strontium cobalt ruthenium oxide Sr3CoRu2O9 (P-3m1, trigonal) by r2SCAN+U → elastic constant C11 268 GPa, elastic constant C12 107 GPa, elastic constant C13 105 GPa, elastic constant C33 269 GPa, elastic constant C44 77.3 GPa, elastic constant C14 2.4 GPa
AuOSSb (P2_1, monoclinic) by r2SCAN → modulus of rigidity 6.3 GPa, Young's modulus of elasticity 16.6 GPa, Poisson's ratio σ 0.32, crystal density 6.34 g/cm³, modulus of hydrostatic compression 13.4 GPa, universal anisotropy index (5G_V/GR + KV/KR − 6) 2.4
Th2N2Se (P-3m1), at 300 K by r2SCAN → lattice heat conductivity 15 W/m·K, isotopically pure κph 16 W/m·K, κL at 100 nm grain size 9.0 W/m·K, lattice thermal diffusivity (D_lat) 8.8 mm²/s, constant-volume heat capacity 1.75 MJ/(m³ K), Cv-weighted anharmonic phonon linewidth as % of frequency 0.68
cesium europium iodide CsEuI3 (P4/mbm, tetragonal) by r2SCAN+rVV10 → energy above hull (E_hull) 23 meV atom⁻¹, E_coh per atom 3.34 eV per atom, crystal density 4.59 g/cm³, ΔEf with SOC -1.814 eV per atom
Al4B6O15 (R3, rhombohedral), native oxygen interstitial, in the growth environment that most promotes this defect by r2SCAN with HSE06 band edges → defect formation energy at mid-gap 1.02 eV
calcium cerium nitride CaCeN2 (R-3m, rhombohedral) by HSE06 → computed min. direct gap 2.47 eV, computed Eg^SOC 2.38 eV
marcasite-type RuTe2 (Pnnm, orthorhombic), electrons by HSE06 + spin-orbit coupling → peak relaxation-time-normalized power factor at room temperature 33 ×10¹⁰ W/(m K² s), peak relaxation-time-normalized power factor at 600 K 84 ×10¹⁰ W/(m K² s), peak relaxation-time-normalized power factor at 900 K 120 ×10¹⁰ W/(m K² s)
Cl4H2KRb (I422, tetragonal) by r2SCAN → direction-averaged optical dielectric constant 2.425, n_avg (long-wavelength limit, mean over directions) 1.557, linear birefringence (e-ray index minus o-ray index) -0.118